DFT results

Q: What does r2SCAN meta-GGA give for Nd2Fe17N3 in R-3m?
A: The magnetic moment at the neodymium sites with 4f moments omitted is -0.13 μ_B and the magnetic moment at the nitrogen sites with 4f moments omitted is 0.05 μ_B.

Task: estimate the r2SCAN meta-GGA result for orthorhombic Fe4DySi2 in No. 58.
Answer: magnetic moment at the dysprosium sites with 4f moments omitted -0.10 μ_B and magnetic moment at the silicon sites with 4f moments omitted -0.07 μ_B

Task: estimate the r2SCAN meta-GGA result for SmNiO$_3$ in Pnma.
Answer: magnetic moment at the nickel sites with 4f moments omitted 0.96 μ_B